r2SCAN meta-GGA gives orthorhombic SrZn2Al in Pnma an average volume per atom of 22.3 Å³ per atom.
r2SCAN+rVV10 gives MgHg2CdS4 in I-42m a Mg c-axis RMS displacement at 298 K of 0.126 Å, a square root of the mean-square displacement (MSD) of Mg along an axis normal to c at 298 K of 0.127 Å, a Hg c-axis RMS displacement at 298 K of 0.184 Å, a square root of the mean-square displacement (MSD) of Hg along an axis normal to c at 298 K of 0.174 Å, a Cd c-axis RMS displacement at 298 K of 0.142 Å and a square root of the mean-square displacement (MSD) of Cd along an axis normal to c at 298 K of 0.143 Å.
r2SCAN meta-GGA gives ZrFe5 in P6/mmm a real relative permittivity (n² − k²) at 633 nm of -3.5 and an ε_2 at 633 nm of 24.
r2SCAN meta-GGA gives CrRhPt2 in P4/mmm a real relative permittivity (n² − k²) at 633 nm of -5.7 and an ε_2 at 633 nm of 28.
PET-MAD-S 1.6 (machine-learned potential) gives pyrite-type SnO2 in Pa-3 (shear strain of +2.25% between the [110] and [001] directions) a lowest zone-center optical phonon frequency (negative if imaginary) of 102.2 cm^-1.
r2SCAN+rVV10 predicts that trigonal La2PI2 in P-3m1 has a calculated band gap with SOC of 0.00 eV.
r2SCAN meta-GGA gives tetragonal ScMgAl2 in P4/mmm a ρλ figure of merit along the worst transport axis of 16.5 ×10⁻¹⁶ Ω m².
r2SCAN meta-GGA gives O-terminated diamond(111) with a RhGa overlayer an interface energy E_int of -3.08 J/m².
r2SCAN meta-GGA predicts that a self-localized hole in hexagonal Mg2Ti3O8 in P63mc has an energy gain of the trapped state over the delocalized state of 0.96 eV, a trap level above the valence band edge of 2.30 eV and a lattice distortion energy of 1.34 eV.
r2SCAN meta-GGA gives trigonal Pt2In3 in P-3m1 a DOS near E_F (about ±0.2 eV) of 0.207 states/eV per atom.
r2SCAN meta-GGA predicts that tetragonal Pd2InAl in P4/mmm has an interband ε_2 at 3 eV of 9.0 and an interband ε_2 at 5 eV of 6.8.
r2SCAN+rVV10 gives cubic Sr3SnO(100) grown on rhombohedral Bi2Te3(0001) (remark: this method failed a lab check: work of separation) a work per unit area to separate the interface into two free surfaces of 1.33 J/m².
r2SCAN meta-GGA predicts that orthorhombic CaPt2Zn3 in Cmcm has an EFG V_zz (Ca) of -3.41 ×10²¹ V/m², an asymmetry parameter η of the Ca EFG tensor of 0.15, a modulus of the calcium nuclear quadrupole coupling e²Qq/h of 3.37 MHz and a highest-frequency Ca NQR line of 0.720 MHz.
HSE06 hybrid DFT predicts that orthorhombic MgVO3 in Cmcm (-3% [001] uniaxial strain) has a lowest zone-center optical phonon frequency (negative if imaginary) of 103.5 cm^-1.
PET-MAD-S 1.6 (machine-learned potential) predicts that tetragonal Cd4SrO5 in I4/m has a K_0 of 125 GPa.
r2SCAN+rVV10 predicts that RbBiHg2Br8 in P-1 has a distance to the convex hull of 47 meV per atom, a cohesive energy of 2.24 eV/atom, a density ρ of 5.34 g/cm³ and a formation energy per atom including spin-orbit coupling of -0.814 eV/atom.
r2SCAN+U gives rhombohedral Sc3MoO6 in R-3 (temperature: 300 K) a force from third-order IFCs as % of that from second-order IFCs at classical thermal displacements of 15, a Γ_4ph as a percentage of Γ_total for heat-carrying phonons of 3 and a percentage of lattice thermal conductivity from wave-like tunnelling of 5.
r2SCAN meta-GGA predicts that tetragonal Nb4Co4Si7 in I4/mmm has a real relative permittivity (n² − k²) at 633 nm of 4.0 and an ε_2 at 633 nm of 19.
r2SCAN meta-GGA gives Ag3PSe4 in Pmn21 a G_VRH of 12.64 GPa, an E_Hill of 34.48 GPa, a VRH Poisson's ratio of 0.364, a longitudinal wave speed c_L in a polycrystal of 3.219 km s⁻¹ and an aggregate shear-wave velocity V_S of 1.487 km s⁻¹.
r2SCAN meta-GGA predicts that tetragonal La2RuRh3Sb4 in P-4m2 has an interband ε_2 at 3 eV of 11 and an interband ε_2 at 5 eV of 7.9.
r2SCAN meta-GGA gives trigonal KNaPtF6 in P312 a distance to the convex hull of 20 meV per atom, a cohesive energy of 3.76 eV/atom, a density ρ of 4.03 g/cm³ and a formation energy per atom including spin-orbit coupling of -2.341 eV/atom.
HSE06 + SOC predicts that p-type conduction in monoclinic BaSr5S6 in C2/m has a thermopower at 300 K for a doping level of 1e+18 cm⁻³ of 542 uV/K, a thermopower at 300 K for a doping level of 1e+19 cm⁻³ of 346 uV/K, a thermopower at 300 K for a doping level of 1e+20 cm⁻³ of 168 uV/K and a thermopower at 300 K for a doping level of 1e+21 cm⁻³ of 73 uV/K.
r2SCAN meta-GGA predicts that cubic LuPdCuCd in F-43m has a ⟨q_Bader⟩(Lu) of 1.65 e, a ⟨q_Bader⟩(Pd) of -1.07 e, a ⟨q_Bader⟩(Cu) of -0.54 e and a ⟨q_Bader⟩(Cd) of -0.03 e.
r2SCAN meta-GGA gives orthorhombic Nd2PdPtO5 in Pna21 an average volume per atom of 15.1 Å³ per atom.
r2SCAN meta-GGA predicts that monoclinic Ca2YNpN4 in P2/m has an n-type DOS effective mass of 1.0 m_0, an effective density of states in the conduction band at 300 K of 2.6e+19 cm^-3, an energy offset of the next same-spin conduction band of 0.16 eV, an energy of the opposite-spin conduction band minimum above the CBM of 0.23 eV, a m_h of 2.1 m_0 and an effective hole mass for density of states calculations of 2.6 m_0.
r2SCAN meta-GGA predicts that cubic Co3Ir in Pm-3m has a K_0 of 225 GPa.
r2SCAN meta-GGA predicts that tetragonal MnRh4ZnGa2 in P4/mmm (remark: metallic, and in good metals electrons carry most of the heat) has a K/μ of 2.23, a longitudinal speed of sound of 5.61 km s⁻¹, a shear-wave speed c_s of 2.97 km s⁻¹, a Debye-averaged speed of sound of 3.32 km s⁻¹, a T_Debye of 416 K and an amorphous limit of the lattice thermal conductivity of 1.1 W m⁻¹ K⁻¹.
r2SCAN+rVV10 shifted to the HSE06 gap gives orthorhombic Rb2PtAs2 in Cmcm a n_∞ of 2.83, an optical dielectric constant of 8.03, a refractive index at 589 nm of 3.84, a Δn (long-wavelength limit) of 0.303, an optical birefringence at 589 nm of 0.899 and a photon energy at which the direct absorption coefficient reaches 1 μm⁻¹ of 1.89 eV.
HSE06 hybrid DFT gives trigonal NaAgTcF6 in P-31c a calculated minimum direct band gap of 4.04 eV.
PET-MAD-S 1.6+D3(BJ) (machine-learned potential) gives monoclinic Cs2K3NaH4Cl2 in C2 a lowest zone-center optical phonon frequency (negative if imaginary) of 43.82 cm^-1.
r2SCAN+rVV10 gives orthorhombic Ca3In2Sb4 in Pnnm a conduction-band effective mass along c of 0.16 m_0, an electron effective mass along b of 0.43 m_0 and an a-axis electron effective mass of 0.67 m_0.
DFT (PBEsol) predicts that rhombohedral Sn2Ge3 in R-3m has an enthalpy of formation of 0.06 eV/atom.